DFT results

Crystal & Symmetry & Theory & Result \\
\hline
YGaO2S & P4mm & LDA & volume of the unit cell 75.00 Å³; number of formula units Z 1 \\
AuGeN & C2/m & r²SCAN & unit-cell volume (96 atoms) 1455 Å³ \\
YSc$_2$In$_2$N$_5$ & Imm2 & MACE-MPA-0 (machine-learned potential) & unit cell volume 255.4 Å³; number of atoms in the cell 20 \\
Cd$_2$HgS$_2$Te & Imm2 & PBEsol & cell volume (12 atoms) 334.3 Å³; volume per atom 27.85 Å³ \\
CaIn$_2$Te$_3$ & P-3m1 & r²SCAN+rVV10 & cell volume 367.7 Å³; number of formula units Z 2 \\
Sr$_2$Ni$_3$ & P-3m1 & PBEsol & unit cell volume 121.2 Å³; number of formula units Z 1 \\
Cm$_2$O$_2$(SO$_4$) & C2/c & r²SCAN & cell volume (36 atoms) 459.7 Å³ \\
Mg$_2$ZnHgS$_4$ & P-42m & r²SCAN & unit cell volume 180.9 Å³; number of atoms in the cell 8 \\
BeCd$_3$TeS$_3$ & R3m & PBEsol+D3 & cell volume V (hexagonal axes) 552.3 Å³; number of formula units Z 3 \\
Ra$_2$ZnF$_6$ & Fm-3m & HSE06 & volume of the unit cell (Z = 4) 587.2 Å³ \\
HfWO$_5$ & Pnma & r²SCAN+rVV10 & conventional cell volume 358.4 Å³; number of formula units Z 4; volume per atom 12.80 Å³ \\
SbNO & Cc & PET-OMAD-S (machine-learned potential) & cell volume V 243.7 Å³; number of formula units Z 4; volume per atom 20.31 Å³ \\